crystal	space group	method	remark	result
V-Mn-Ga compound V3Mn4Ga	No. 47	rVV10	doubtful	unit-cell volume 97.82 Å³; number of formula units Z 1; volume per atom 12.23 Å³
beta-gallium nitride	-	GFN1-xTB (tight binding)	-	unit cell volume 103.3 Å³; number of formula units Z 4; volume per atom 12.91 Å³
lanthanum magnesium aluminum sulfide (La2MgAl2S7)	No. 113	r²SCAN	-	volume of the conventional unit cell (Z = 2) 589.2 Å³; volume per atom 24.55 Å³
MoZn2	Cmcm	PET-OMat-S (machine-learned potential)	-	unit-cell volume 179.6 Å³; number of formula units Z 4
Ga2In2AsN3	No. 42	PET-OMAD-S (machine-learned potential)	-	volume of the conventional unit cell 505.6 Å³; number of formula units Z 4
Cr3Si-type PtNb3	-	r²SCAN	-	unit-cell volume (8 atoms) 138.3 Å³; volume per atom 17.29 Å³
α-nitrogen	No. 205	r²SCAN+rVV10	-	volume of the unit cell 164.2 Å³; number of atoms in the cell 8; volume per atom 20.53 Å³
PuZn2	P6/mmm	GGA-PBEsol	-	volume of the unit cell (Z = 1) 52.92 Å³